{"formula": "Rh2MgGe", "sg": "Fm-3m, cubic", "xc": "DFT (r2SCAN)", "average volume of magnesium atoms by Bader partitioning [Å^3]": 4.8, "average volume of rhodium atoms by Bader partitioning [Å^3]": 18.4, "average volume of germanium atoms by Bader partitioning [Å^3]": 13.8}